Calculations on InCr2W2O3F9 in R32, no. 155 with r2SCANh yield a theoretical electronic band gap of 2.60 eV.
Calculations on rhombohedral alite (Ca3SiO5) with DFT-r2SCAN (remark: signs depend on the cell's orientation) yield a r33 of 1.86 pm/V, a r13 of -1.16 pm/V, a r51 of -0.82 pm/V and a r22 of -0.52 pm/V.
Calculations on Lu2Al2GaN5 in R-3m (-2.4% uniaxial strain along [1-100]) with r2SCAN+D3(BJ)-ATM yield a one-third of the trace of the high-frequency dielectric tensor of 7.071 and a zero-frequency electronic refractive index (directional average) of 2.659.
With r2SCAN with spin–orbit coupling, we obtain for NiPt5 in Cmmm, no. 65 a μ₀M_spin of 0.26 T.
With DFT-r2SCAN, we obtain for Li2Mo3Se4 in R-3, no. 148 a formation enthalpy of -0.88 eV per atom.
Calculations on HfZrPtS6 in P3m1, no. 156 (+0.75% equibiaxial strain in (0001)) with rVV10 yield a lowest zone-centre optic mode frequency (negative when imaginary) of 23.27 1/cm.
Calculations on Nb5WMn4 in P4/mmm, no. 123 with DFT-r2SCAN yield a C_abs/V of a small sphere in water (400–700 nm) of 8.1 μm²/μm³ and a C_abs/V of a small sphere in water (700–1350 nm) of 2.8 μm²/μm³.
Calculations on Ba2PuSbO6 in I4/m, no. 87 with DFT-HSE06 yield a theoretical electronic band gap of 2.68 eV.